Computed values

tetragonal Ca2MgAg3Sn4 (P-4m2) was studied in r2SCAN meta-GGA, where its resistivity times mean free path along worst axis equals 96.3 ×10⁻¹⁶ Ω m². hexagonal CaCuGe (P-6m2) was studied in r2SCAN meta-GGA, where its resistivity times mean free path along worst axis equals 19.4 ×10⁻¹⁶ Ω m². tetragonal Sc2MgPd2 (P4/mbm) was studied in r2SCAN meta-GGA, where its resistivity times mean free path along worst axis equals 23.9 ×10⁻¹⁶ Ω m². NiAs-type TiAs was studied in r2SCAN meta-GGA, where its resistivity times mean free path along worst axis equals 18.0 ×10⁻¹⁶ Ω m². monoclinic Ba7AgAu4 (Cm) was studied in r2SCAN meta-GGA, where its resistivity times mean free path along worst axis equals 59.5 ×10⁻¹⁶ Ω m². Within r2SCAN meta-GGA, tetragonal CaIr2Zn2B (P4/mmm) is found to have a resistivity times mean free path along worst axis of 18.6 ×10⁻¹⁶ Ω m². Within r2SCAN meta-GGA, tetragonal Ba4CaMg (P4/mmm) is found to have a resistivity times mean free path along worst axis of 97.4 ×10⁻¹⁶ Ω m². Within r2SCAN meta-GGA, tetragonal Bi2AmO4Br (P4/mmm) is found to have a resistivity times mean free path along worst axis of 954 ×10⁻¹⁶ Ω m². Within r2SCAN meta-GGA, rhombohedral YMg2Pd4Sn (R-3m) is found to have a resistivity times mean free path along worst axis of 25.9 ×10⁻¹⁶ Ω m². Within r2SCAN meta-GGA, orthorhombic NiPd2 (Pnma) is found to have a resistivity times mean free path along worst axis of 13.2 ×10⁻¹⁶ Ω m² and a spin polarisation of current of 60 %. Within r2SCAN meta-GGA, orthorhombic V3WIr4 (Pmmm) is found to have a resistivity times mean free path along worst axis of 10.3 ×10⁻¹⁶ Ω m². Within r2SCAN+rVV10, hexagonal Pd2PTe2 (P6_3/mmc) is found to have a resistivity times mean free path along worst axis of 13.6 ×10⁻¹⁶ Ω m².